When NiO₆Sr₃Y (space group R-3c) is calculated with r2SCAN meta-GGA (remark: another spin order may be lower), the M_tot is 1.00 μB per formula unit.